## Ge5NbSiTi2 (C2)
r2SCAN results
unit cell volume: 280.8 Å³
number of atoms in the cell: 18

## silicon disulfide (P6_3/mmc)
rev-vdW-DF2 results
cell volume (6 atoms): 107.9 Å³